Calculated properties

We ran GGA-PBEsol on KLiAgF6 [P-31c] and found that its unit cell volume (Z = 2) is 277.2 Å³ and its volume per atom is 15.40 Å³.

When Ni2ZrSnS6 [R3] is calculated with r²SCAN, the unit cell volume (hexagonal axes, 30 atoms) is 570.3 Å³ and the volume per atom is 19.01 Å³.

When Fe3Pt4Ag [P4/mmm] is calculated with r²SCAN, the unit cell volume is 116.2 Å³ and the number of atoms in the cell is 8.

When PdTeO3 [P21/m] is calculated with rev-vdW-DF2, the unit cell volume (Z = 2) is 150.7 Å³.